Calculated properties

Q: What does r²SCAN give for orthorhombic La3O2N (Fddd)?
A: The unscreened intraband plasma energy is 5.26 eV, the minimum Drude plasma frequency over polarization directions is 5.17 eV, the lowest plasmon energy is 2.43 eV, the width of the transparency window above the plasmon is 0.49 eV, the localized surface plasmon resonance quality factor −ε1/ε2 at 633 nm is 4.0 and the αs (opaque sample) is 30 %.